Calculated properties

| formula | space group | method | net magnetic moment [μB per formula unit] |
|---|---|---|---|
| InSc3S6 | R3 | HSE06 | 0.00 |